GeS$_{4}$Zn$_{2}$ [I$\bar{4}$2m, tetragonal] was studied in r2SCAN, where its crystallographic density D$_{x}$ equals 3.70 g/cm3 and its energy above the convex hull of competing phases equals 6 meV per atom. BCoO$_{3}$ [R$\bar{3}$c, rhombohedral] (at 300 K) was studied in r2SCAN+U, where its median mean free path of heat-carrying phonons equals 130 nm, its v$_{median}$ of heat-carrying phonons equals 5.4 km/s and its median lifetime of heat-carrying phonons equals 20 ps.